(010) Ir<sub>2</sub>S<sub>3</sub> surface [Pbcn, No. 60], 6.0 Å film | vdW-DF2 (remark: doubtful) | vacuum work function 5.31 eV
(010) τ4-Al<sub>3</sub>FeSi<sub>2</sub> surface [Pbcn, No. 60], no spin | DFT-r2SCAN | vacuum work function 4.32 eV
(100) Rh<sub>8</sub>Nb surface [I4/mmm, No. 139], 8.1 Å film | DFT-PBEsol | vacuum work function 4.56 eV
(11-20) Al<sub>2</sub>Mo<sub>4</sub>WTa surface [R-3m, No. 166], 11.1 Å film | DFT-r2SCAN | vacuum work function 4.59 eV
(011) Cd<sub>2</sub>HgO<sub>3</sub> surface [Imm2, No. 44], terminated by O over Cd | DFT-r2SCAN | vacuum work function 5.91 eV
(0001) Ru<sub>3</sub>SrO<sub>12</sub> surface [R3c, No. 161], terminated by Sr over 3 O | DFT-r2SCAN | vacuum work function 5.01 eV
(211) Ni<sub>2</sub>B surface [I4/mcm, No. 140], no spin | DFT-r2SCAN | vacuum work function 5.23 eV
(321) Ga<sub>3</sub>Ta<sub>5</sub> surface [I4/mcm, No. 140] | DFT-r2SCAN | vacuum work function 4.28 eV
(22-1) Hf<sub>5</sub>N<sub>2</sub> surface [C2/c, No. 15] | r²SCAN+rVV10 | vacuum work function 4.08 eV
(100) NiZrSi surface [Imm2, No. 44], 7.8 Å film | DFT-PBEsol | vacuum work function 4.31 eV
(112) CdAgPd<sub>2</sub> surface [I4/mmm, No. 139] | DFT-r2SCAN | vacuum work function 4.57 eV
(100) InCu<sub>4</sub>Mg surface [F-43m, No. 216], terminated by Mg over 2 Cu | DFT-r2SCAN | vacuum work function 3.53 eV
(100) Au<sub>3</sub>Y<sub>3</sub>Sb<sub>4</sub> surface [I-43d, No. 220], terminated by a half layer of Y<sub>2</sub>Au<sub>2</sub> over 2 Sb | DFT-r2SCAN | vacuum work function 4.44 eV
(001) AlNi<sub>8</sub> surface [I4/mmm, No. 139], 5.2 Å film | DFT-HSE06 (remark: doubtful: the run may have ended in a false, metastable or unconverged electronic or spin state) | vacuum work function 4.37 eV
(112) AlCo<sub>6</sub>Ge surface [P4/mmm, No. 123] | DFT-r2SCAN | vacuum work function 4.89 eV
(100) TaTi surface [P4/nmm, No. 129], 8.2 Å film | SG4 | vacuum work function 3.51 eV
SmAgSi [P-62m], (10-10) surface, ending in half a plane of Ag over SmAgSi | DFT-r2SCAN | vacuum work function 3.51 eV
(10-11) Pt<sub>3</sub>Ru<sub>2</sub> surface [R-3m, No. 166], terminated by a half layer of Pt over Ru, Pt and Pt | DFT-r2SCAN | vacuum work function 5.11 eV
TaNiGa [P-6m2], (11-20) surface, 8.2 Å film | optPBE-vdW | vacuum work function 4.84 eV
V6O13 [C2/m], (20-1) surface, ending in half a plane of O over V | DFT-r2SCAN | vacuum work function 5.20 eV
(111) NiScC<sub>2</sub> surface [P4/nmm, No. 129], terminated by C over ScC | DFT-r2SCAN | vacuum work function 3.76 eV
Sr2Pb2EuCu3O8 [P4/mmm], (100) surface, ending in Pb2Cu2O4 over Sr2EuCuO4 | DFT-r2SCAN | vacuum work function 4.35 eV
(10-11) AlZr<sub>5</sub>Sb<sub>3</sub> surface [P6<sub>3</sub>/mcm, No. 193], terminated by Zr over Sb | DFT-r2SCAN | vacuum work function 3.54 eV
(110) half-Heusler SnAuMg surface | r²SCAN+rVV10 | vacuum work function 4.42 eV